Simulation summary

We ran r2SCAN-L on ZrSe in P63mc and found that its cell volume V (4 atoms) is 96.62 Å³ and its volume per atom is 24.15 Å³. We ran CHGNet 0.3.0+D3(BJ) (machine-learned potential) on B3 aluminium arsenide and found that its cell volume V (Z = 4) is 180.2 Å³ and its volume per atom is 22.52 Å³. We ran r2SCAN+rVV10 on Cs6AsBr2Cl in P2_1/c and found that its cell volume V (20 atoms) is 1001 Å³. When Ca2PdO4 (calcium palladium oxide) in Cmmm is calculated with SevenNet-l3i5 (machine-learned potential), the cell volume V (14 atoms) is 207.7 Å³. When spinel zinc manganese oxide is calculated with r2SCAN+U, the cell volume V (Z = 4) is 303.2 Å³ and the volume per atom is 10.83 Å³. When Tl4MoS4 (thallium molybdenum sulfide) in P-43m is calculated with DFT (PBEsol), the cell volume V (9 atoms) is 240.7 Å³. When CoLa2C2 (cobalt lanthanum carbide) in I4/mmm is calculated with DFT (PBEsol), the cell volume V (10 atoms) is 179.1 Å³. When ScTaSbP in P6_3mc is calculated with MACE-MPA-0 (machine-learned potential), the cell volume V (Z = 2) is 157.4 Å³ and the volume per atom is 19.68 Å³. When NiPd3Ge4 (nickel palladium germanide) in Cc is calculated with DFT (PBEsol), the cell volume V (32 atoms) is 486.2 Å³. When Ti2GeO6 in C2 is calculated with SevenNet-0 (machine-learned potential), the cell volume V (18 atoms) is 330.9 Å³. We ran DFT (PBE) on BeMn(OH)4 in P21 and found that its cell volume V (20 atoms) is 190.8 Å³. We ran DFT (r2SCAN) on La4Pd3Ge (lanthanum palladium germanide) in Pmm2 and found that its cell volume V is 209.4 Å³ and its number of atoms in the cell is 8.